crystal & space group & system & theory & remark & result \\
\hline
Er$_{3}$NiGaS$_{7}$ & P6$_{3}$, hexagonal & - & r²SCAN and HSE06 & - & effective e$_{33}$ along the optimum direction 0.85 C m⁻²; maximum longitudinal piezoelectric strain constant 8.6 pC/N; max. shear d coefficient 9.1 pC/N; hydrostatic charge coefficient d$_{h}$ (absolute value) 4.2 pC/N; maximum longitudinal g coefficient 62.1 mV m/N; (k_t²)_max 4.3 % \\
antifluorite K$_{2}$Te & - & cell and ions relaxed in r2SCAN+rVV10 & G0W0 from r²SCAN, plus r²SCAN's shift by spin-orbit coupling & - & calculated minimum direct band gap 3.87 eV \\
AgNpCl$_{6}$ & C2/m, monoclinic & - & r²SCAN+rVV10 & - & E$_{hull}$ 17 meV/atom; crystal binding energy relative to isolated atoms 3.56 eV per atom; mass density 4.35 g cm⁻³; formation energy E$_{f}$ calculated with spin–orbit coupling (SOC) -1.577 eV per atom \\
Bi$_{3}$TaO$_{7}$ & P-1, triclinic & $\mathrm{V_{O}}$ center, atomic position 2i: 0.47, 0.38, 0.69 & DD-RSH-CAM & further charges may be stable & E(0/+2) - E$_{VBM}$ 2.67 eV; E$_{CBM}$ - E(0/+2) 1.64 eV; E(−2/0) - E$_{VBM}$ 3.21 eV; E$_{CBM}$ - E(−2/0) 1.09 eV \\